- arsenopyrite-type RhP₂: HSE06 with spin-orbit coupling where it matters, averaged at 300 K avg. mh* at the HSE06 level 0.36 m_e
- CdGe₂I₆ (P-31m, No. 162): HSE06 with spin-orbit coupling where it matters, averaged at 300 K avg. mh* at the HSE06 level 0.82 m_e